DFT results

compound & symmetry & method & remark & result \\
\hline
CrNi3 & P63/mmc & MACE-MPA-0 (machine-learned potential) & not the ground state & unit cell volume (8 atoms) 89.39 Å³ \\
PdNi2Si6 & Fmmm & GGA-PBEsol & - & unit cell volume (Z = 4) 503.3 Å³; volume per atom 13.98 Å³ \\
Ca3AlSn2 & Pnma & r²SCAN & - & unit cell volume 713.5 Å³; number of formula units Z 4 \\
cubic tantalum monocarbide & - & LAK & - & unit cell volume (Z = 4) 90.70 Å³; volume per atom 11.34 Å³ \\
B1 gallium(III) arsenide & - & PET-OMat-S (machine-learned potential) & - & conventional cell volume (8 atoms) 156.4 Å³ \\
Mg2CuInS4 & I-42m & r²SCAN & - & unit cell volume 351.1 Å³; number of formula units Z 2 \\
CdZnGaAlSbAsS2 & P21 & r²SCAN & - & unit cell volume 383.4 Å³; number of atoms in the cell 16; volume per atom 23.96 Å³ \\
LaPtSn & P-6m2 & HSEsol & - & cell volume 72.15 Å³; number of formula units Z 1 \\
ZrPd6Bi & P4/mmm & r2SCAN+rVV10 & - & unit-cell volume 131.1 Å³; number of atoms in the cell 8 \\
Cs3Pd(CN)3 & P-62m & r²SCAN & - & cell volume 277.9 Å³; number of formula units Z 1 \\
Fe2PtAu3Ir2 & Pmmm & GGA-PBEsol & - & volume of the unit cell (8 atoms) 118.6 Å³; volume per atom 14.83 Å³ \\
CuAu-ordered InGaSb2 & P-4m2 & DFT-LDA & - & volume of the unit cell 121.4 Å³; number of atoms in the cell 4; volume per atom 30.34 Å³ \\
Ti8TaW11N20 & Pm & r²SCAN & - & volume of the unit cell (Z = 1) 396.0 Å³; volume per atom 9.900 Å³ \\
TiBi & P63/mmc & PET-OMat-S (machine-learned potential) & - & conventional cell volume (4 atoms) 97.15 Å³; volume per atom 24.29 Å³ \\
KCm2F8 & C2/m & r²SCAN & - & volume of the conventional unit cell 328.0 Å³; number of atoms in the cell 22 \\
Mg2CdZn3S3Se3 & P31m & PET-OMAD-S (machine-learned potential) & - & cell volume V (12 atoms) 273.1 Å³; volume per atom 22.76 Å³ \\
Cd3ZnS3Se & P3m1 & DFT-LDA & - & unit cell volume 189.2 Å³; number of atoms in the cell 8 \\
CsRb4F5 & C2/m & PBEsol+D3(BJ) & - & conventional cell volume (20 atoms) 428.7 Å³ \\
La3Si2 & P4/mbm & HSE & - & unit cell volume 282.8 Å³; number of formula units Z 2 \\
ZrVRu2 & P4/mmm & DFT-LDA & - & volume of the unit cell 58.89 Å³; number of atoms in the cell 4; volume per atom 14.72 Å³ \\
europium orthosilicate & C2221 & r²SCAN & - & conventional cell volume 406.3 Å³; number of formula units Z 4 \\
Au3Ag2In2Sn3 & Pm & r²SCAN & - & unit-cell volume (Z = 1) 226.8 Å³; volume per atom 22.68 Å³ \\
ordered Zr0.5Ti0.5O2 & P21 & GGA-PBE & - & conventional cell volume 131.1 Å³; number of atoms in the cell 12; volume per atom 10.92 Å³ \\
ordered Zn0.8Hg0.2O & I4/m & HSE & - & volume of the unit cell 214.9 Å³; number of atoms in the cell 20; volume per atom 10.74 Å³ \\